## B2 MnNi
GGA-PBEsol results
unit cell volume (2 atoms): 23.64 Å³

## WP (P-6m2)
PET-OMAD-S (machine-learned potential) results
volume of the conventional unit cell: 28.49 Å³
number of atoms in the cell: 2

## cubic InAg₄La (F4̄3m, cubic)
GGA-PBE results
unit-cell volume (24 atoms): 521.5 Å³
volume per atom: 21.73 Å³

## AlB2-type BaGa2 (P6/mmm)
r2SCAN meta-GGA results
unit cell volume: 86.61 Å³
number of formula units Z: 1

## tetragonal MoTa₂Zr (P4/mmm, tetragonal)
HSE06 hybrid DFT results
volume of the unit cell: 74.31 Å³
number of formula units Z: 1
volume per atom: 18.58 Å³

## tetragonal Zr₂HfSiO₈ (P4̄m2, tetragonal)
MACE-MPA-0 (machine-learned potential) results
unit-cell volume (Z = 1): 133.6 Å³

## CsNa2 (P63/mmc)
PW91 results
volume of the conventional unit cell: 648.2 Å³
number of atoms in the cell: 12

## tetragonal UPaSb₄ (P4mm, tetragonal)
r2SCAN+rVV10 results
unit cell volume (6 atoms): 164.0 Å³